Computed values

C14H15ClHg2I2N2OS in P-1 by r2SCAN+rVV10 -> volume 12.9 Å³ per atom